Calculated properties

Compound, Space group, Theory, Result
Sc4Pd3PtZn2, Cm, DFT (r2SCAN), unit cell volume 359.6 Å³; number of formula units Z 2
PbCd2SSe2, Cm, PET-OMat-S+D3(BJ) (machine-learned potential), cell volume (Z = 2) 368.7 Å³; volume per atom 30.73 Å³
rhombohedral LaGaO3, R-3c, DFT (LDA), conventional cell volume (hexagonal axes) 346.1 Å³; number of atoms in the cell 30
GaAl2As3, C222, DFT (r2SCAN), unit cell volume 548.3 Å³; number of atoms in the cell 24
NdZnPO, R-3m, hybrid DFT (HSE06), unit cell volume (hexagonal axes) 428.2 Å³; number of atoms in the cell 24; volume per atom 17.84 Å³
HfMn6Ga6, Amm2, DFT (r2SCAN), cell volume V (26 atoms) 392.9 Å³
HfNi6Be6, C2/m, DFT (r2SCAN), volume of the conventional unit cell 260.3 Å³; number of formula units Z 2
V5SiC2, I4/mcm, DFT (r2SCAN), cell volume V (Z = 4) 339.2 Å³
WCu2In, P4/mmm, DFT (LDA), cell volume V 56.60 Å³; number of formula units Z 1; volume per atom 14.15 Å³
HfTiNiIr, F-43m, DFT (r2SCAN), cell volume (Z = 4) 248.0 Å³
BiSeCl, Pnma, PET-OMAD-S (machine-learned potential), volume of the conventional unit cell 333.5 Å³; number of atoms in the cell 12; volume per atom 27.79 Å³
RbLaSnBr6, P312, PET-OMat-S (machine-learned potential), unit cell volume (9 atoms) 395.3 Å³; volume per atom 43.92 Å³